Computed values

PBE perturbation theory for the electronic part and Born charges, with r²SCAN-D4 force constants run on TON-type SiO2 with 11 CF2 bridges finished: ε(0) = 3.84